Simulation summary

orthorhombic Y2Fe2RhIr2B4 (Fmmm) was studied in DFT (r2SCAN), where its states at the Fermi level equals 0.48 per eV per atom.
orthorhombic IrVTe4 (Pmn2_1) was studied in r2SCAN+rVV10, where its states at the Fermi level equals 0.30 per eV per atom.
Within DFT (r2SCAN), monoclinic KV10S16 (P2/c) is found to have a states at the Fermi level of 0.10 per eV per atom.
Within DFT (r2SCAN), tetragonal Zr2Ni9Ga (P4/mmm) is found to have a states at the Fermi level of 0.40 per eV per atom.
LaNiPO (P4/nmm) was studied in DFT (r2SCAN), where its states at the Fermi level equals 0.33 per eV per atom.
Within DFT (r2SCAN), Dy2CoSi2 (C2/m) is found to have a states at the Fermi level of 0.48 per eV per atom.
Within DFT (r2SCAN), Ca2Ir3PtSi4 (P-4m2) is found to have a states at the Fermi level of 0.56 per eV per atom.
Within r2SCAN+rVV10, monoclinic Sn4SbAsSe2 (P2/m) is found to have a states at the Fermi level of 0.57 per eV per atom.
Within DFT (r2SCAN), CaPtZn (P-62m) is found to have a states at the Fermi level of 0.28 per eV per atom.
Within DFT (r2SCAN), tetragonal Y2Ni2Pt5Ga (P4/mbm) is found to have a states at the Fermi level of 0.60 per eV per atom.
Within DFT (r2SCAN), rhombohedral Ba2Pd6GaP (R-3m) is found to have a states at the Fermi level of 0.13 per eV per atom.
Within DFT (r2SCAN), orthorhombic Sc11Pd4In9 (Cmmm) is found to have a states at the Fermi level of 0.45 per eV per atom.
Within DFT (r2SCAN), YScAg2Ge2 (P3m1) is found to have a states at the Fermi level of 0.12 per eV per atom.
Rb4Ce3ThS8 (R-3m) was studied in r2SCAN+rVV10, where its states at the Fermi level equals 0.64 per eV per atom.
orthorhombic Ca7Bi3N2 (Cmmm) was studied in r2SCAN+rVV10, where its states at the Fermi level equals 0.35 per eV per atom.
Within r2SCAN+rVV10, cubic ZnSc2Te4 (Fd-3m) is found to have a states at the Fermi level of 0.033 per eV per atom.
Within DFT (r2SCAN), tetragonal YTa2Fe3 (P4/mmm) is found to have a states at the Fermi level of 0.43 per eV per atom.
LaFe2SiP (I4mm) was studied in DFT (r2SCAN), where its states at the Fermi level equals 0.37 per eV per atom.
Within r2SCAN+rVV10, orthorhombic BaSnBi (Cmcm) is found to have a states at the Fermi level of 0.37 per eV per atom.
MgGaSn (P-1) was studied in DFT (r2SCAN), where its states at the Fermi level equals 0.31 per eV per atom.
monoclinic La3Mg2Pd4 (C2/m) was studied in DFT (r2SCAN), where its states at the Fermi level equals 0.63 per eV per atom.
Within DFT (r2SCAN), tetragonal Y2Ni3IrGe4 (P-4m2) is found to have a states at the Fermi level of 0.43 per eV per atom.
Within DFT (r2SCAN), tetragonal Hf4RhZn (P4/mmm) is found to have a states at the Fermi level of 0.56 per eV per atom.
monoclinic Pd8InSn2 (C2/m) was studied in DFT (r2SCAN), where its states at the Fermi level equals 0.43 per eV per atom.
orthorhombic Ba2NiGe3 (Fmmm) was studied in DFT (r2SCAN), where its states at the Fermi level equals 0.70 per eV per atom.
Within r2SCAN+rVV10, tetragonal La2PbSe (I4_1/amd) is found to have a states at the Fermi level of 0.21 per eV per atom.
tetragonal YFeGa5 (P4/mmm) was studied in DFT (r2SCAN), where its states at the Fermi level equals 0.25 per eV per atom.
Within DFT (r2SCAN), rhombohedral nickel monotelluride (NiTe) (R3m) is found to have a states at the Fermi level of 0.53 per eV per atom.
Within DFT (r2SCAN), tetragonal BaAu12 (I4/mmm) is found to have a states at the Fermi level of 0.22 per eV per atom.
orthorhombic La2YAu3 (Cmmm) was studied in DFT (r2SCAN), where its states at the Fermi level equals 0.73 per eV per atom.
CoRh2Pt3 (P21/m) was studied in DFT (r2SCAN), where its states at the Fermi level equals 0.93 per eV per atom.
Within r2SCAN+U, monoclinic Ni4CoO8 (C2/m) is found to have a states at the Fermi level of 0.12 per eV per atom.